crystal & space group & theory & equilibrium volume at 300 K (r2SCAN + phonons) [Å3/atom] \\
\hline
AlIr$_3$Y$_2$ & R$\bar{3}$m & r2SCAN, at 300 K with vibrations & 17.98 \\